DFT results

Q: What does r²SCAN+rVV10 shifted to the HSE06 gap give for CsOsHBr6 (P-1)?
A: The calculated onset above band gap is 0.06 eV, the onset of direct absorption at 10 per μm is 1.65 eV, the direct absorption at 589 nm is 5.3 per μm and the efficiency of an ideal solar cell 0.5 μm thick by direct absorption is 30.1 %.

Q: What does r²SCAN+rVV10 shifted to the HSE06 gap give for Rb₂Sm₂ZrSe₆ (C2/m) (remark: 4f levels left out)?
A: The calculated onset above band gap is 0.64 eV, the onset of direct absorption at 10 per μm is 2.95 eV, the direct absorption at 589 nm is 0.00 per μm and the efficiency of an ideal solar cell 0.5 μm thick by direct absorption is 5.0 %.

Q: What does r²SCAN+rVV10 shifted to the HSE06 gap give for C₆H₅N₂O₆Rb (P2₁/c)?
A: The calculated onset above band gap is 0.01 eV, the onset of direct absorption at 10 per μm is 2.92 eV, the direct absorption at 589 nm is 0.00 per μm and the efficiency of an ideal solar cell 0.5 μm thick by direct absorption is 5.6 %.

Q: What does r²SCAN+rVV10 shifted to the HSE06 gap give for NaInGeSe₄ (I4̄)?
A: The calculated onset above band gap is 0.12 eV, the onset of direct absorption at 10 per μm is 3.30 eV, the direct absorption at 589 nm is 0.00 per μm and the efficiency of an ideal solar cell 0.5 μm thick by direct absorption is 7.2 %.

Q: What does r²SCAN shifted to the HSE06 gap give for LiY2IrO6 (P21/c)?
A: The calculated onset above band gap is 0.08 eV, the onset of direct absorption at 10 per μm is 1.68 eV, the direct absorption at 589 nm is 16 per μm and the efficiency of an ideal solar cell 0.5 μm thick by direct absorption is 27.0 %.

Task: estimate the r²SCAN shifted to the HSE06 gap result for Na₂PtSe₂ (Cmc2₁).
Answer: calculated onset above band gap 0.63 eV, onset of direct absorption at 10 per μm 2.66 eV, direct absorption at 589 nm 0.00 per μm and efficiency of an ideal solar cell 0.5 μm thick by direct absorption 9.4 %

Q: What does r²SCAN+rVV10 shifted to the HSE06 gap give for Ba₃Sn₂P₄ (P2₁/c)?
A: The calculated onset above band gap is 0.38 eV, the onset of direct absorption at 10 per μm is 2.08 eV, the direct absorption at 589 nm is 11 per μm and the efficiency of an ideal solar cell 0.5 μm thick by direct absorption is 24.0 %.

Task: estimate the r²SCAN shifted to the HSE06 gap result for NaGe (P2₁/c).
Answer: calculated onset above band gap 0.28 eV, onset of direct absorption at 10 per μm 1.83 eV, direct absorption at 589 nm 23 per μm and efficiency of an ideal solar cell 0.5 μm thick by direct absorption 26.5 %

Q: What does r²SCAN+rVV10 shifted to the HSE06 gap give for Rb₂TaCl₄F₂ (C2/m)?
A: The calculated onset above band gap is 0.35 eV, the onset of direct absorption at 10 per μm is 2.87 eV, the direct absorption at 589 nm is 0.00 per μm and the efficiency of an ideal solar cell 0.5 μm thick by direct absorption is 2.6 %.

Task: estimate the r²SCAN shifted to the HSE06 gap result for OsOF₃ (P2₁2₁2₁).
Answer: calculated onset above band gap 0.05 eV, onset of direct absorption at 10 per μm 2.36 eV, direct absorption at 589 nm 0.00 per μm and efficiency of an ideal solar cell 0.5 μm thick by direct absorption 18.3 %

Q: What does r²SCAN shifted to the HSE06 gap give for CuAuSeS3 (P21/m)?
A: The calculated onset above band gap is 0.51 eV, the onset of direct absorption at 10 per μm is 1.75 eV, the direct absorption at 589 nm is 29 per μm and the efficiency of an ideal solar cell 0.5 μm thick by direct absorption is 18.4 %.

Q: What does r²SCAN+U shifted to the HSE06 gap give for Li₂AgUCl₈ (P1̄)?
A: The calculated onset above band gap is 0.07 eV, the onset of direct absorption at 10 per μm is 2.28 eV, the direct absorption at 589 nm is 0.00 per μm and the efficiency of an ideal solar cell 0.5 μm thick by direct absorption is 14.7 %.

Task: estimate the r²SCAN+rVV10 shifted to the HSE06 gap result for RbKGeBr₄ (I4mm).
Answer: calculated onset above band gap 0.00 eV, direct absorption at 589 nm 11 per μm and efficiency of an ideal solar cell 0.5 μm thick by direct absorption 31.4 %

Q: What does r²SCAN+rVV10 shifted to the HSE06 gap give for RaGdCuSe₃ (Cmcm)?
A: The calculated onset above band gap is 0.70 eV, the onset of direct absorption at 10 per μm is 3.21 eV, the direct absorption at 589 nm is 0.00 per μm and the efficiency of an ideal solar cell 0.5 μm thick by direct absorption is 8.1 %.

Task: estimate the r²SCAN+rVV10 shifted to the HSE06 gap result for Rb₂U₂HfSe₆ (C2/m).
Answer: calculated onset above band gap 0.03 eV, onset of direct absorption at 10 per μm 1.14 eV and efficiency of an ideal solar cell 0.5 μm thick by direct absorption 30.0 %

Q: What does r²SCAN shifted to the HSE06 gap give for Cs₃KRe₂O₈ (C2/m)?
A: The calculated onset above band gap is 0.02 eV, the onset of direct absorption at 10 per μm is 4.62 eV, the direct absorption at 589 nm is 0.00 per μm and the efficiency of an ideal solar cell 0.5 μm thick by direct absorption is 9.6 %.

Q: What does r²SCAN+rVV10 shifted to the HSE06 gap give for Ba₄Sb₂SiS₁₁ (Cmc2₁)?
A: The calculated onset above band gap is 0.23 eV, the onset of direct absorption at 10 per μm is 3.09 eV, the direct absorption at 589 nm is 0.00 per μm and the efficiency of an ideal solar cell 0.5 μm thick by direct absorption is 9.3 %.

Q: What does r²SCAN shifted to the HSE06 gap give for Y₂NpN₄ (Pbam)?
A: The calculated onset above band gap is 0.71 eV, the onset of direct absorption at 10 per μm is 3.50 eV, the direct absorption at 589 nm is 0.00 per μm and the efficiency of an ideal solar cell 0.5 μm thick by direct absorption is 5.2 %.

Q: What does r²SCAN+rVV10 shifted to the HSE06 gap give for C₆H₆FeN₃O₂S (P1̄)?
A: The calculated onset above band gap is 0.08 eV, the onset of direct absorption at 10 per μm is 2.82 eV, the direct absorption at 589 nm is 0.00 per μm and the efficiency of an ideal solar cell 0.5 μm thick by direct absorption is 12.7 %.

Q: What does r²SCAN+U+rVV10 shifted to the HSE06 gap give for Cu₂MnBr₈ (P1̄)?
A: The calculated onset above band gap is 0.03 eV, the onset of direct absorption at 10 per μm is 1.63 eV, the direct absorption at 589 nm is 15 per μm and the efficiency of an ideal solar cell 0.5 μm thick by direct absorption is 30.8 %.

Task: estimate the r²SCAN shifted to the HSE06 gap result for AuCrS₄ (P2/m).
Answer: calculated onset above band gap 1.00 eV, onset of direct absorption at 10 per μm 2.29 eV, direct absorption at 589 nm 4.6 per μm and efficiency of an ideal solar cell 0.5 μm thick by direct absorption 10.2 %

Task: estimate the r²SCAN shifted to the HSE06 gap result for Y₃Mg₂VS₈ (R3̄m).
Answer: calculated onset above band gap 0.21 eV, onset of direct absorption at 10 per μm 4.06 eV, direct absorption at 589 nm 0.00 per μm and efficiency of an ideal solar cell 0.5 μm thick by direct absorption 12.6 %

Task: estimate the r²SCAN+rVV10 shifted to the HSE06 gap result for Zn₅Te₄Se (P3m1).
Answer: calculated onset above band gap 0.42 eV, onset of direct absorption at 10 per μm 3.55 eV, direct absorption at 589 nm 1.3 per μm and efficiency of an ideal solar cell 0.5 μm thick by direct absorption 18.6 %

Q: What does r²SCAN+rVV10 shifted to the HSE06 gap give for CdZnTe₂ (Cm)?
A: The calculated onset above band gap is 0.08 eV, the onset of direct absorption at 10 per μm is 3.00 eV, the direct absorption at 589 nm is 2.9 per μm and the efficiency of an ideal solar cell 0.5 μm thick by direct absorption is 23.5 %.

Task: estimate the r²SCAN+rVV10 shifted to the HSE06 gap result for Cs₃Sb₂Br₉ (P3̄m1).
Answer: calculated onset above band gap 0.05 eV, onset of direct absorption at 10 per μm 2.74 eV, direct absorption at 589 nm 0.00 per μm and efficiency of an ideal solar cell 0.5 μm thick by direct absorption 13.3 %

Q: What does r²SCAN+rVV10 shifted to the HSE06 gap give for CsPuSnTe₃ (P2₁/m)?
A: The calculated onset above band gap is 0.27 eV, the onset of direct absorption at 10 per μm is 2.24 eV, the direct absorption at 589 nm is 9.2 per μm and the efficiency of an ideal solar cell 0.5 μm thick by direct absorption is 26.9 %.

Task: estimate the r²SCAN shifted to the HSE06 gap result for PdSnS (Pca2₁).
Answer: calculated onset above band gap 0.49 eV, onset of direct absorption at 10 per μm 1.07 eV, direct absorption at 589 nm 43 per μm and efficiency of an ideal solar cell 0.5 μm thick by direct absorption 6.0 %

Task: estimate the r²SCAN+rVV10 shifted to the HSE06 gap result for HgCd4Se5 (P3m1).
Answer: calculated onset above band gap 0.03 eV, onset of direct absorption at 10 per μm 2.74 eV, direct absorption at 589 nm 7.2 per μm and efficiency of an ideal solar cell 0.5 μm thick by direct absorption 29.2 %

Q: What does r²SCAN+rVV10 shifted to the HSE06 gap give for Cs₃Sc₂NpS₆ (C2/m)?
A: The calculated onset above band gap is 0.08 eV, the onset of direct absorption at 10 per μm is 2.17 eV, the direct absorption at 589 nm is 8.4 per μm and the efficiency of an ideal solar cell 0.5 μm thick by direct absorption is 28.1 %.

Task: estimate the r²SCAN+rVV10 shifted to the HSE06 gap result for TlHgPS4 (P21/m).
Answer: calculated onset above band gap 0.48 eV, onset of direct absorption at 10 per μm 3.09 eV, direct absorption at 589 nm 0.00 per μm and efficiency of an ideal solar cell 0.5 μm thick by direct absorption 10.3 %

Q: What does r²SCAN+U shifted to the HSE06 gap give for MnTiV₄O₁₂ (C2)?
A: The calculated onset above band gap is 0.01 eV, the onset of direct absorption at 10 per μm is 3.06 eV, the direct absorption at 589 nm is 0.00 per μm and the efficiency of an ideal solar cell 0.5 μm thick by direct absorption is 12.3 %.

Task: estimate the r²SCAN shifted to the HSE06 gap with spin–orbit coupling result for GeSb2Se4 (R-3m).
Answer: calculated onset above band gap 0.32 eV, onset of direct absorption at 10 per μm 1.16 eV, direct absorption at 589 nm 74 per μm and efficiency of an ideal solar cell 0.5 μm thick by direct absorption 5.5 %